DFT results

1. CaHfTiPt2 (I-4m2): r²SCAN average Bader volume per Ca atom 14.5 Å3, average Bader volume per Hf atom 15.6 Å3, average Bader volume per Ti atom 11.9 Å3, average Bader volume per Pt atom 32.5 Å3
2. Sr2MgAu4Al3 (P-4m2): r²SCAN average Bader volume per Sr atom 19.1 Å3, average Bader volume per Mg atom 7.0 Å3, average Bader volume per Au atom 35.2 Å3, average Bader volume per Al atom 10.9 Å3
3. Rb2As2Se3S (P1): r2SCAN+rVV10 average Bader volume per Rb atom 29.1 Å3, average Bader volume per As atom 24.5 Å3, average Bader volume per Se atom 37.9 Å3, average Bader volume per S atom 35.7 Å3
4. Ca3AsBr3 (Pm-3m): r2SCAN+rVV10 average Bader volume per Ca atom 14.0 Å3, average Bader volume per As atom 43.0 Å3, average Bader volume per Br atom 39.3 Å3
5. Sc3CoZn (Fmmm): r²SCAN average Bader volume per Sc atom 13.0 Å3, average Bader volume per Co atom 26.1 Å3, average Bader volume per Zn atom 27.4 Å3
6. ScHf7 (Immm): r²SCAN average Bader volume per Sc atom 13.6 Å3, average Bader volume per Hf atom 24.0 Å3
7. V8MoCr2 (C2/m): r²SCAN average Bader volume per V atom 12.3 Å3, average Bader volume per Mo atom 18.5 Å3, average Bader volume per Cr atom 14.0 Å3
8. Na3N (P6/mmm): r²SCAN average Bader volume per Na atom 12.6 Å3, average Bader volume per N atom 41.7 Å3
9. K2BaCeS4 (Imma): r2SCAN+rVV10 average Bader volume per K atom 22.0 Å3, average Bader volume per Ba atom 26.9 Å3, average Bader volume per Ce atom 19.2 Å3, average Bader volume per S atom 36.1 Å3
10. La3Fe7Al2 (R-3m): r²SCAN average Bader volume per La atom 21.5 Å3, average Bader volume per Fe atom 17.3 Å3, average Bader volume per Al atom 12.6 Å3
11. MgMnIr2 (P4/mmm): r²SCAN average Bader volume per Mg atom 4.8 Å3, average Bader volume per Mn atom 9.2 Å3, average Bader volume per Ir atom 21.4 Å3
12. LaIr3Al5 (Pnma): r²SCAN average Bader volume per La atom 20.8 Å3, average Bader volume per Ir atom 32.7 Å3, average Bader volume per Al atom 6.6 Å3